Calculated properties

crystal  symmetry  method  remark  result
ScAlB4  Pmmm  DFT-LDA  -  conventional cell volume (Z = 1) 52.76 Å³; volume per atom 8.793 Å³
K2GaAlTeSe3  Cmmm  HSE  -  conventional cell volume 907.8 Å³; number of formula units Z 4
KPd2In3  Cmcm  r2SCAN+rVV10  -  conventional cell volume 571.2 Å³; number of formula units Z 4
ReC  Pm-3m  GGA-PBE  -  conventional cell volume (Z = 3) 70.20 Å³
LiLaYC3O9F  P3m1  vdW-DF2  -  conventional cell volume 189.7 Å³; number of atoms in the cell 16
In2Al5P5Sb2  R3m  r²SCAN  -  conventional cell volume (hexagonal axes, Z = 3) 1024 Å³
Sr4N2HBr  R-3m  optB88-vdW  -  conventional cell volume (hexagonal axes) 536.5 Å³; number of atoms in the cell 24; volume per atom 22.36 Å³
HfZrS2Te2  Pm  PBE+D3(BJ)  -  conventional cell volume 151.3 Å³; number of formula units Z 1; volume per atom 25.22 Å³
VO  Pmmn  r2SCAN+rVV10  -  conventional cell volume 38.48 Å³; number of atoms in the cell 4; volume per atom 9.620 Å³
Ba2V4Te3O18  C2/c  revPBE  it relaxed far from the starting structure  conventional cell volume (Z = 4) 1913 Å³
Ba2LuScAu2Te6  C2/m  GGA-PBEsol  -  conventional cell volume 708.7 Å³; number of atoms in the cell 24
NbRh  P4/mmm  GGA-PBEsol  -  conventional cell volume 30.61 Å³; number of atoms in the cell 2; volume per atom 15.31 Å³